Computed values

Compound  Space group  Functional  Remark  Formation enthalpy [eV atom⁻¹]
ZrNbCGa  P-3m1  PET-MAD-S 1.6 (machine-learned potential)  -  -0.73
CsAu2Bi2  I4/mmm  r2SCAN+rVV10  -  -0.19
HgZn3S2Se2  P3m1  PET-OMAD-S (machine-learned potential)  -  -0.58
Y3TaO7  C2221  HSE06 hybrid DFT  -  -3.56
Fe4As3  C2/m  r2SCAN meta-GGA  -  -0.03
Ca4RhIn  C2/c  r2SCAN meta-GGA  -  -0.42
Ba6BiAs2Cl3  C2/m  r2SCAN+rVV10  -  -1.96
P3N3Br3F3  Cmc2_1  r2SCAN+rVV10  -  -1.16
ZrMoSn2S8  C2/m  r2SCAN+D3(BJ)-ATM+SOC  -  -0.85
K2MgSnS4  I-4  r2SCAN+rVV10  -  -1.24
TaNb5Ir2  P-4m2  DFT (PBEsol)  -  -0.45
AgSb2Te4  R-3m  rev-vdW-DF2  -  -0.09
Ti2Fe5AlB2  P4/mbm  r2SCAN meta-GGA  -  -0.32
K2AgVS4  Fddd  HSEsol  -  -1.05
CaZrPt2Al  I-4m2  PET-OMAD-S (machine-learned potential)  -  -0.92
In3Ga5Sb8  P3m1  OFR2  doubtful: it includes the strain energy of another functional's geometry  -0.15